First-principles data

| formula | symmetry | theory | result |
|---|---|---|---|
| TaMoFe₄ | P3̄m1 | EAM (force field) | volume of the unit cell (12 atoms) 157.1 Å³; volume per atom 13.09 Å³ |
| Cu₁₆Hg₇ReSi₈Te₂₄S₈ | Cm | r2SCAN meta-GGA | volume of the unit cell 3260 Å³; number of atoms in the cell 128 |
| TaCl₅ | C2/m | optB86b-vdW | volume of the unit cell 1893 Å³; number of atoms in the cell 72 |
| CsRhS₂ | C2/m | MACE-MPA-0 (machine-learned potential) | volume of the unit cell (Z = 2) 184.7 Å³ |